Simulation summary

Within r2SCAN+rVV10, rhombohedral sodium indium plutonium iodide (NaIn$_{2}$PuI$_{6}$) (R3) is found to have a shortest Pu–I bond length of 3.08 Å, a shortest Na–I bond length of 3.12 Å and a shortest In–I bond length of 3.47 Å.

Within r2SCAN+U+rVV10, monoclinic WAg$_{3}$Br$_{2}$Cl$_{6}$ (C2/m) is found to have a shortest W–Cl bond length of 2.37 Å and a shortest Ag–Br bond length of 2.63 Å.

Within r2SCAN+rVV10, K2CrSe3 (C2/c) is found to have a shortest Cr–Se bond length of 2.31 Å and a shortest K–Se bond length of 3.24 Å.

Within r²SCAN, CoGe4 (I4/mmm) is found to have a shortest Co–Ge bond length of 2.42 Å.

Within r2SCAN+rVV10, monoclinic C$_{10}$H$_{24}$N$_{2}$O$_{2}$ (P2$_{1}$) is found to have a shortest H–O bond length of 1.00 Å, a shortest H–N bond length of 1.02 Å and a shortest C–H bond length of 1.09 Å.

tetragonal lanthanum platinum oxide (La$_{2}$PtO$_{2}$) (I4/mmm) was studied in r²SCAN, where its shortest La–O bond length equals 2.35 Å and its shortest La–Pt bond length equals 3.40 Å.

Ge3O4 (P42/mbc) was studied in r²SCAN, where its shortest Ge–O bond length equals 1.90 Å.

Within r²SCAN, Y2Cu3Al5 (Ibam) is found to have a shortest Cu–Al bond length of 2.37 Å and a shortest Y–Al bond length of 3.02 Å.

Within r²SCAN, Sc8NiGa3 (P63mc) is found to have a shortest Sc–Ni bond length of 2.48 Å and a shortest Sc–Ga bond length of 2.76 Å.

ZrTi4N6 (Cmcm) was studied in r²SCAN, where its shortest Ti–N bond length equals 1.96 Å and its shortest Zr–N bond length equals 2.18 Å.

Within r²SCAN, tetragonal cesium rubidium cadmium hydride (CsRb$_{2}$CdH$_{5}$) (I4/mcm) is found to have a shortest Cd–H bond length of 1.84 Å, a shortest Rb–H bond length of 2.95 Å and a shortest Cs–H bond length of 3.08 Å.

Within r²SCAN, orthorhombic intermetallic Zr$_{2}$RhPd (Pmc2$_{1}$) is found to have a shortest Zr–Rh bond length of 2.67 Å and a shortest Zr–Pd bond length of 2.78 Å.

rhombohedral MgPTe$_{3}$ (R$\bar{3}$) was studied in r2SCAN+rVV10, where its first-neighbor distance r(P–P) equals 2.25 Å, its shortest P–Te bond length equals 2.45 Å and its shortest Mg–Te bond length equals 2.96 Å.

Within r²SCAN, monoclinic cesium barium plutonium oxide (Cs$_{3}$Ba$_{2}$PuO$_{6}$) (C2/m) is found to have a shortest Pu–O bond length of 2.17 Å, a shortest Ba–O bond length of 2.71 Å and a shortest Cs–O bond length of 2.99 Å.

Within r²SCAN, trigonal NbZrGeC (P$\bar{3}$m1) is found to have a shortest Nb–C bond length of 2.22 Å, a shortest Zr–C bond length of 2.30 Å and a shortest Nb–Ge bond length of 2.75 Å.

monoclinic HoB$_{12}$H$_{12}$ (C2/c) was studied in r²SCAN, where its shortest B–H bond length equals 1.19 Å and its shortest Ho–H bond length equals 2.23 Å.